crystal & space group & case & theory & bulk modulus K [GPa] & measured \\
\hline
Eu$_2$Ga$_3$Ge & #187 & - & r2SCAN & 54 & - \\
CuIrS$_3$ & #36 & - & r2SCAN & 139 & - \\
ordered Cs$_{0.75}$Na$_{0.25}$Cl & #221 & - & PBEsol & 16 & - \\
c-silicon & - & P = 2 GPa & PBEsol & 102 & Si (diamond, Fd-3m) at ambient pressure: bulk modulus 98 GPa \\
CaBe(CO3)2 & I-42d & - & r2SCAN & 96 & - \\
BaPd2As2 & P4/nmm & - & r2SCAN & 85 & - \\
RuIr & P4/mmm & - & PBEsol & 370 & - \\
fcc Ca & Fm-3m & at 6 GPa & PBEsol & 35 & Ca (Fm-3m) at ambient pressure: bulk modulus 17.4 GPa (isothermal, piston-cylinder compression) \\
AgCuRu & #156 & - & PET-OMat-S (machine-learned potential) & 162 & - \\
Fe$_3$Ag & #221 & - & LDA & 152 & - \\
C15 LuRh$_2$ & - & - & PBEsol & 184 & - \\
wurtzite cadmium sulfide & - & - & PBEsol & 62 & bulk modulus 59 GPa \\
BiMgO(BO$_3$) & #62 & - & r²SCAN+rVV10 & 71 & - \\
Ti$_2$RuC & #194 & - & MACE-MPA-0 (machine-learned potential) & 183 & - \\
TaNbCN & #25 & SL with (m, n) = (1, 1) & MACE-MPA-0 (machine-learned potential) & 300 & - \\
Sc$_3$Pt$_2$Au & #164 & - & PBEsol & 139 & - \\